Calculated properties

HSE06 + SOC gives SbSiSe$_3$ (space group R-3) an intrinsic conductivity normalised by the relaxation time τ at 600 K of 0.00067 ×10¹⁸ per Ω m s and an intrinsic conductivity normalised by the relaxation time τ at 900 K of 0.021 ×10¹⁸ per Ω m s.
r2SCAN+rVV10 with HSE06 band edges predicts that an Ir(110) contact on TmNiSb(110) (remark: this method failed a lab check: a barrier's change between two metals on one substrate; 4f levels left out) has an E$_c$ − E$_F$ at the interface of 0.22 eV and an E$_F$ − E$_v$ at the interface of 0.16 eV.
PBEsol+DMFT predicts that AgNi$_2$VS$_4$ (space group P-42m) (+1% biaxial strain in the (001) plane) has a maximum dynamically screened moment of a d shell in the paramagnetic state of 0.426 μB, a maximum short-time (τ = 0) d-shell moment of 1.767 μB and an effective mass enhancement of 1.878.
r2SCAN+rVV10 gives Bi$_2$SnS$_4$ (space group C2/m) a C44 of 21.5 GPa, a C55 of 20.9 GPa, a C66 of 14.6 GPa, a C15 of 2.4 GPa, a C25 of -1.2 GPa and a C35 of 4.5 GPa.
HSE06 + SOC predicts that negative charge carriers (e⁻) in Y$_2$CuInS$_4$ (space group Cmcm) has a Seebeck coefficient α for a doping density of 1e+18/cm³ at 300 K of -492 μV K⁻¹, a Seebeck coefficient α for a doping density of 1e+19/cm³ at 300 K of -299 μV K⁻¹, a Seebeck coefficient α for a doping density of 1e+20/cm³ at 300 K of -137 μV K⁻¹ and a Seebeck coefficient α for a doping density of 1e+21/cm³ at 300 K of -26 μV K⁻¹.
r2SCAN+U gives CsBa$_2$Ti$_2$F$_{11}$ (space group I-4m2) a site-resolved magnetic moment (Ti) of 0.72 μB.
r2SCAN gives Zr$_2$Co$_{17}$ (space group R-3m) a density of 8.59 g cm⁻³, an E$_{coh}$ of 4.90 eV per atom and a N(E$_F$) of 0.76 per eV per atom.
r2SCAN predicts that Na$_2$SrP$_4$O$_{12}$ (space group P4/nbm) has a static dielectric constant κ of 7.